Calculations on AlGa₂P₃ [P3m1, No. 156] (-1% equibiaxial strain in (0001)) with DFT (PBEsol) yield a V/N of 19.9 Å^3/atom. With vdW-DF, we obtain for RbK2I3 [P-3m1] a V/N of 48.6 Å^3/atom. Calculations on B₄MnY [Pbam, No. 55] with r2SCAN meta-GGA yield a V/N of 9.7 Å^3/atom. With r2SCAN+rVV10, we obtain for Ag3SbSe2S2 [C2] a V/N of 24.3 Å^3/atom.